DFT results

r2SCAN+rVV10 with HSE06 band edges gives P on S's site in β-GaS in P63/mmc a unpaired electrons (charge 0) of 1 and a unpaired electrons (charge -1) of 0.00.
r²SCAN gives the (001) surface of Al2 B2 Mn3 in No. 65 (top layer half a plane of Mn, then Al₂B₂) a work function of 3.71 eV.
r2SCAN with spin–orbit coupling predicts that mobile electrons in tetragonal lead titanate in No. 99 has a Seebeck coefficient at 300 K (doping 1e+18 per cm³) of -609 μV/K, a Seebeck coefficient at 300 K (doping 1e+19 per cm³) of -410 μV/K, a Seebeck coefficient at 300 K (doping 1e+20 per cm³) of -213 μV/K and a Seebeck coefficient at 300 K (doping 1e+21 per cm³) of -46 μV/K.
r2SCAN+rVV10 with HSE06 band edges gives ZrRh₃(100)/AgInTe₂(001) (remark: this method failed a lab check: a barrier's change between two metals on one substrate) an electron barrier of 0.46 eV and a hole barrier of 0.33 eV.
r2SCAN+rVV10 gives As1 La4 S1 Sb2 in No. 10 an absorption of a small sphere in water (400 to 700 nm) of 11 μm²/μm³ and an absorption of a small sphere in water (700 to 1350 nm) of 4.1 μm²/μm³.
HSE06 with spin–orbit coupling gives hole-type charge carriers in ordered CdTe₀.₂S₀.₈ in No. 119 a highest power factor over relaxation time (300 K) of 26 ×10¹⁰ W/(m K² s), a highest power factor over relaxation time (600 K) of 42 ×10¹⁰ W/(m K² s) and a highest power factor over relaxation time (900 K) of 51 ×10¹⁰ W/(m K² s).
r2SCAN with spin–orbit coupling predicts that Mo2 S4 Se2 W1 in No. 156 (remark: The undoped crystal's own electrons and holes change the coefficient by 10 μV/K or more up to 10¹⁹ per cm³ at 900 K, and the second set's often at heavier doping and lower temperature too. Those values hang on the gap, and on giving electrons and holes the same relaxation time. r2SCAN usually makes a gap too narrow. HSE06 gives these bands a gap of 1.08 eV) has a undoped Seebeck coefficient (a, 600 K) of -217 μV/K and a undoped Seebeck coefficient (a, 900 K) of -141 μV/K.
r2SCAN+rVV10 predicts that C3H10I3NO3Pb in C2 has a hole density of states mass of 2.7 m_e, an effective density of valence states at 300 K of 1.1e+20 per cm³ and a distance to the next valence band of 0.03 eV.
r2SCAN+SOC gives Al2 Cu2 Y1 Zr1 in No. 187 a density of states within about 0.2 eV of the Fermi level of 0.807 states/eV per atom.
r2SCAN+rVV10 shifted to the HSE06 gap gives C21H16O in P-1 an onset of direct absorption at 1 per μm of 3.55 eV, a theoretical onset above band gap of 0.13 eV, an onset of direct absorption at 10 per μm of 3.55 eV, a direct absorption at 589 nm of 0.00 per μm and an efficiency of an ideal solar cell 0.5 μm thick by direct absorption of 1.0 %.
r2SCAN+DMFT at 600 K with a fixed double counting predicts that Co1 K2 N1 in No. 140 (double counting: fixed, bands: r2scan, kelvin: 600) has a magnetic ions' share of the states at the poorer edge of the gap by DMFT, taken as 0 if there is no gap or a wide band sets it of 0.00 %.
r²SCAN predicts that Ag1 Ga1 Mo2 O8 in No. 164 has a formation energy of -1.83 eV/atom.
SevenNet-l3i5 (machine-learned potential) gives NiGaAs in P4/nmm a volume of 15.4 Å³/atom.
r2SCAN+rVV10 gives Cu₃TaS₄(110) grown on NaScO₂(0001) a work of separation of 1.24 J/m² and a shortest distance across of 1.87 Å.
r²SCAN predicts that H4 K3 Pd2 in No. 63 has an interband ε2 (3 eV) of 1.6 and an interband ε2 (5 eV) of 2.2.
r2SCAN+U predicts that Gd2 O7 V2 in No. 5 (remark: has imaginary modes) has a most imaginary phonon frequency of -216 cm-1, a highest phonon frequency of 823 cm-1 and a highest longitudinal phonon frequency at gamma of 806 cm-1.
r2SCAN with HSE06 band edges gives a vacancy on the Zn sublattice in As4 Be1 Sn2 Zn1 in No. 82 (remark: further charges may be stable) a unpaired electrons (charge +2) of 0.00, a unpaired electrons (charge +1) of 1, a unpaired electrons (charge 0) of 0.00 and a unpaired electrons (charge -2) of 0.00.
r²SCAN gives Cu2 S3 Se1 Si1 Zn1 in No. 8 a distance to the next valence band of 0.01 eV.
PET-OMat-S (machine-learned potential) predicts that C1 Nb1 Zr2 in No. 63 (+1% biaxial strain in the (010) plane) (remark: without LO-TO splitting) has a highest zone-center phonon frequency of 463 cm-1.
r²SCAN predicts that CaPtIn in Pnma has an interband ε2 (3 eV) of 11 and an interband ε2 (5 eV) of 4.5.
r²SCAN gives O8 Pb3 Sr2 in No. 12 a net magnetic moment of 0.00 μB/atom.
r²SCAN predicts that Au1 Cu1 Ge2 Sr1 in No. 119 has a mean Bader basin volume (Sr) of 18.3 Å³, a mean Bader basin volume (Cu) of 15.8 Å³, a mean Bader basin volume (Au) of 24.1 Å³ and a mean Bader basin volume (Ge) of 20.8 Å³.
r²SCAN gives Pd4 Si1 in No. 65 a shear modulus of 56.9 GPa, a Young's modulus of 154 GPa, a Poisson ratio of 0.35, a density of 9.95 g/cm³, a hydrostatic bulk modulus of 175 GPa and a universal anisotropy index of 0.59. When Pd4 Si1 (amorphous) is measured, the shear modulus is 35.5 GPa (293 K), the Young's modulus is 87.9 GPa (298 K, pulse-echo), the Poisson's ratio is 0.416 (293 K), the density is 10.3 g/cm³ (298 K) and the bulk modulus is 182 GPa (298 K, metallic glass, derived from measured elastic constants).
r²SCAN gives substitutional Hf on the Y site in amorphous Y₂O₃ (mean over sites) (remark: the same calculation in HSE06 failed its lab check; a learned potential made the glass) a transition level above valence band (+1/0) of 3.78 eV, a transition level above valence band (0/-1) of 3.90 eV and a transition level above valence band (+1/-1) of 3.84 eV.